Mg11Ni2Mn7Ge10O40 (space group R-3m, #166) was studied in r2SCANh (remark: the magnetic order is undecided), where its net moment equals 0.13 μB/atom.

Within r2SCAN+rVV10, Hg3ZnS4 (space group Pmn21) is found to have a net moment of 0.00 μB/atom.

Ta5C3 (space group R-3m, #166) was studied in r2SCAN meta-GGA, where its net moment equals 0.00 μB/atom.

Within r2SCAN+U, α-Fe2O(PO4) is found to have a net moment of 0.00 μB/atom.

Hf4Pd5Sn4 (space group P-43m, #215) was studied in r2SCAN meta-GGA, where its net moment equals 0.00 μB/atom.

Within LDA+U+SOC, CsTmO2 (space group R-3m, #166) is found to have a net moment of 0.45 μB/atom.

MnFe2Al3 (space group P4/mmm, #123) was studied in rev-vdW-DF2, where its net moment equals 0.52 μB/atom.

Within r2SCAN meta-GGA, Mo2Pd9Zn (space group P4/mmm, #123) is found to have a net moment of 0.00 μB/atom.

BaPaBr6 (space group C2/m, #12) was studied in r2SCAN+rVV10, where its net moment equals 0.12 μB/atom.

Hf4ZrMn5 (space group P4/mmm, #123) (spins alternating (100) planes) was studied in DFT (PBEsol) (remark: doubtful), where its net moment equals 0.00 μB/atom.

Within r2SCAN+U, GaCrCl2F (space group P4/mmm, #123) is found to have a net moment of 0.00 μB/atom.

Within DFT-LDA, ScCu4Ga (space group F-43m, #216) is found to have a net moment of 0.00 μB/atom.